WRh in Pmma by PET-OMat-S (machine-learned potential) → B0 274 GPa
SrCaGa2N2 in P4mm, at 300 K by r²SCAN (remark: metallic, and in good metals electrons carry most of the heat; the lattice part leaves out scattering by electrons, so may be too high) → κL along a 3.1 W m-1 K-1, lattice thermal conductivity along the b axis 3.1 W m-1 K-1, lattice thermal conductivity κl in the c direction 1.7 W m-1 K-1
α-gallium nitride, fluorine substituting for nitrogen neighboring phosphorus substituting for nitrogen by HSE06 → binding energy Eb (positive = bound) for F_N⁺² + P_N⁰ ⇌ (F_N–P_N)⁺² 0.09 eV, binding energy Eb (positive = bound) for F_N⁰ + P_N⁰ ⇌ (F_N–P_N)⁰ 0.92 eV
CoPd₁₂Au₃ in P4/mmm by r²SCAN → Bader volume averaged over Co sites 11.0 Å³, Bader volume averaged over Pd sites 15.1 Å³, Bader volume averaged over Au sites 17.2 Å³